When neutral V(O) in BaCo2(P2O7)2 (space group P-1) (site 2i at 0.44 0.02 0.22, O-rich) is calculated with r²SCAN+U, the change in total magnetic moment is 0.0 μB.

When neutral V(Mg) in Mg14CoMnO16 (space group P4/mmm) (site 2e at 0 0.5 0.5, Mg-rich) is calculated with r²SCAN+U, the change in total magnetic moment is 2 μB.

We ran r²SCAN+U on a neutral O vacancy in YMn2O5 (space group Pbam) (site 4h at 0.15 0.07 0.5, O-rich) and found that its change in total magnetic moment is 2 μB.

When neutral V(Ti) in TiSn7O16 (space group Immm) (Ti-rich) is calculated with r2SCAN meta-GGA, the change in total magnetic moment is 0.0 μB.

When neutral v(O) in LaVO3 (space group P21/c) (site 4e at 0.18 0.22 0.46, O-rich) is calculated with r²SCAN+U, the change in total magnetic moment is 2 μB.